Computed values

ZnBeS2 in Pmc21, no. 26 was studied in HSE, where its conventional cell volume equals 135.8 Å³ and its number of atoms in the cell equals 8.
Hg3ZnS2Te2 in P3m1, no. 156 was studied in SevenNet-0 (machine-learned potential), where its conventional cell volume (8 atoms) equals 241.1 Å³ and its volume per atom equals 30.14 Å³.
Within MS1, CdSrOSe in P63mc, no. 186 is found to have a conventional cell volume of 188.7 Å³ and a number of atoms in the cell of 8.
Within r²SCAN+rVV10, K2Se5S4 in P1, no. 1 is found to have a conventional cell volume (Z = 1) of 318.7 Å³.
IrSrLi6 in R-3m, no. 166 was studied in r²SCAN, where its conventional cell volume (hexagonal axes) equals 508.3 Å³ and its number of formula units Z equals 3.
Within r²SCAN0, Ga3AlNPAs2 in Cm, no. 8 is found to have a conventional cell volume (16 atoms) of 293.7 Å³.
Within GGA-PBEsol, dimanganese phosphide in P-62m, no. 189 is found to have a conventional cell volume of 100.1 Å³ and a number of formula units Z of 3.
Al3GaIn2SbAs5 in Cm, no. 8 was studied in r²SCAN, where its conventional cell volume (Z = 2) equals 614.9 Å³.
Within HSE, HfLa2MgO6 in R-3, no. 148 is found to have a conventional cell volume (hexagonal axes, 30 atoms) of 388.6 Å³.
Within GGA-PBEsol, Mo3Ti3C2N4 in P-3m1, no. 164 is found to have a conventional cell volume of 119.4 Å³ and a number of atoms in the cell of 12.
In3Au7Pd8 in Amm2, no. 38 was studied in r²SCAN+rVV10, where its conventional cell volume (Z = 2) equals 591.1 Å³.
Within GGA-PBEsol, ZrSe2 in P42/nmc is found to have a conventional cell volume of 139.7 Å³ and a number of atoms in the cell of 6.
HfScP2 in P4/mmm, no. 123 was studied in r²SCAN+SOC, where its conventional cell volume equals 72.67 Å³ and its number of formula units Z equals 1.
CuIr in C2/m, no. 12 was studied in r²SCAN, where its conventional cell volume equals 157.3 Å³ and its number of atoms in the cell equals 12.
Within r²SCAN+U+rVV10, CaVBr4 in C2/m is found to have a conventional cell volume (12 atoms) of 346.2 Å³ and a volume per atom of 28.85 Å³.
Within GGA-PBEsol, rock-salt BaO in Fm-3m is found to have a conventional cell volume of 165.6 Å³ and a number of formula units Z of 4.
Within r²SCAN+U, WMn2Ba8Li2Te3O24 in R3m, no. 160 is found to have a conventional cell volume (hexagonal axes) of 1685 Å³ and a number of atoms in the cell of 120.
zirconium titanate in I-4m2, no. 119 was studied in rigid-ion Morse (force field), where its conventional cell volume equals 155.0 Å³ and its number of atoms in the cell equals 12.
anhydrous zinc sulfate in Pmn21, no. 31 was studied in r²SCAN, where its conventional cell volume equals 128.2 Å³ and its number of formula units Z equals 2.
Within r²SCAN+U, Cs2Mg2W3O12 in P213 is found to have a conventional cell volume (76 atoms) of 1301 Å³.
Within r²SCAN+rVV10, SnPbS3 in Pnma, no. 62 is found to have a conventional cell volume (Z = 4) of 470.6 Å³ and a volume per atom of 23.53 Å³.
Rb2Te2 in Pbam was studied in r²SCAN+rVV10, where its conventional cell volume equals 308.7 Å³ and its number of atoms in the cell equals 8.
MoNi3Al2 in P4/mmm was studied in SevenNet-l3i5 (machine-learned potential), where its conventional cell volume equals 74.14 Å³, its number of formula units Z equals 1 and its volume per atom equals 12.36 Å³.
α-phosphorus sesquisulfide in Pnma, no. 62 was studied in vdW-DF3-opt2, where its conventional cell volume (Z = 8) equals 1318 Å³ and its volume per atom equals 23.54 Å³.
Within PET-OMat-S+D3(BJ) (machine-learned potential), Cu3VSSe3 in R3m is found to have a conventional cell volume (hexagonal axes, 24 atoms) of 478.8 Å³ and a volume per atom of 19.95 Å³.
Within PBEsol+D3(BJ), BaSrCdSb2 in Cm is found to have a conventional cell volume of 654.9 Å³, a number of formula units Z of 4 and a volume per atom of 32.74 Å³.
Mg4Ag6InHg in P2/m was studied in GAM, where its conventional cell volume equals 239.4 Å³ and its number of atoms in the cell equals 12.
Within r²SCAN, BiAlCdTe in R3m, no. 160 is found to have a conventional cell volume (hexagonal axes) of 402.5 Å³ and a number of atoms in the cell of 12.
BiPoCl in P3m1, no. 156 was studied in r²SCAN+rVV10, where its conventional cell volume (Z = 1) equals 100.7 Å³.
Within PET-OMat-S (machine-learned potential), Cu3FeF7 in Cmmm, no. 65 is found to have a conventional cell volume of 276.6 Å³, a number of atoms in the cell of 22 and a volume per atom of 12.57 Å³.
CdBe2S2Se in Cmc21, no. 36 was studied in HSE, where its conventional cell volume (Z = 4) equals 435.8 Å³.
Within HSEsol, GaPd2Mn in Fm-3m, no. 225 is found to have a conventional cell volume of 231.1 Å³, a number of formula units Z of 4 and a volume per atom of 14.44 Å³.